trigonal Cd3HgSe2Te2 (P3m1) | PET-OMat-S (machine-learned potential) | unit-cell volume 265.9 Å³ | number of formula units Z 1
tetragonal CeIrSi3 (I4mm) | r²SCAN | conventional cell volume (10 atoms) 176.4 Å³ | volume per atom 17.64 Å³
rhombohedral Pt3Si2 (R-3m) | GGA-PBEsol | unit-cell volume (hexagonal axes, Z = 6) 481.3 Å³ | volume per atom 16.04 Å³
monoclinic SrTeH6 (C2/m) | GGA-PBEsol (remark: doubtful) | unit cell volume (Z = 2) 328.5 Å³ | volume per atom 20.53 Å³
triclinic C8H10INO (P-1) | rVV10 | volume of the unit cell (Z = 2) 433.4 Å³
monoclinic Ga2SSeTe (Cm) | DFT-LDA | unit cell volume 249.1 Å³ | number of formula units Z 2 | volume per atom 24.91 Å³
monoclinic PtSe4 (P21/c) | r²SCAN+rVV10 | unit cell volume 227.5 Å³ | number of atoms in the cell 10
tetragonal BeAl2Te4 (I-4) | r²SCAN | conventional cell volume (14 atoms) 408.7 Å³